Computed values

## Mn₂Cu₂SbP (space group P4mm)
r²SCAN results
net moment: 0.00 μB/formula unit